Computed values

Q: What does r²SCAN give for monoclinic Ca$_{2}$PtGaO$_{6}$ (P2$_{1}$/c)?
A: The rms displacement along one axis at 298 K (Ca) is 0.080 Å, the rms displacement along one axis at 298 K (Pt) is 0.051 Å, the rms displacement along one axis at 298 K (Ga) is 0.063 Å and the rms displacement along one axis at 298 K (O) is 0.079 Å.

Task: estimate the HSE06 result for C2H3KN8O2 (P-1).
Answer: calculated least direct gap 3.69 eV and calculated band gap with spin-orbit coupling 3.69 eV

Q: What does r²SCAN give for the (131) facet of orthorhombic CaPb$_{5}$ (Cmmm)?
A: The surface energy is 0.36 J/m2.

Q: What does HSE06 + SOC give for positive charge carriers (holes) in rhombohedral YI$_{3}$ (R-3)?
A: The Seebeck coefficient at 300 K (doping 1e+18 per cm³) is 495 μV/K, the Seebeck coefficient at 300 K (doping 1e+19 per cm³) is 302 μV/K, the Seebeck coefficient at 300 K (doping 1e+20 per cm³) is 146 μV/K and the Seebeck coefficient at 300 K (doping 1e+21 per cm³) is 50 μV/K.

Task: estimate the r2SCAN + SOC result for electron transport in trigonal Rb$_{2}$PdC$_{2}$ (P-3m1).
Answer: Seebeck coefficient at 600 K (doping 1e+18 per cm³) -607 μV/K, Seebeck coefficient at 600 K (doping 1e+19 per cm³) -410 μV/K, Seebeck coefficient at 600 K (doping 1e+20 per cm³) -219 μV/K and Seebeck coefficient at 600 K (doping 1e+21 per cm³) -71 μV/K

Task: estimate the r²SCAN result for ScPtGaGe (Amm2).
Answer: unscreened plasma energy of free electrons 3.75 eV, least unscreened plasma energy over polarisations 3.39 eV, lowest plasmon 16.31 eV, sunlight absorbed by an opaque piece 45 %, daylight through a 10 nm film 22 % and width of hyperbolic range 0.00 eV

Task: estimate the PET-OMAD-S (machine-learned potential) result for orthorhombic BaSrCuP$_{2}$ (Cmc2$_{1}$) (-1% biaxial strain in the (001) plane).
Answer: energy relative to the unstrained cell 1.928 meV/atom and mean in-plane stress, positive in tension -1.143 GPa

Task: estimate the PET-OMat-S (machine-learned potential) result for cubic TaCu$_{2}$In (Fm-3m) (+3% biaxial strain in the (110) plane).
Answer: lowest optical phonon at the zone centre (negative if imaginary) 111.8 cm⁻¹